Calculated properties

When serrabrancaite (MnPO$_4$·H$_2$O) is calculated with the RPA on the spins' coupling (on r2SCAN+U's orbitals), the lead of parallel spins by the RPA is -14 meV per magnetic atom and the coupling across one anion by the RPA is -7.0 meV.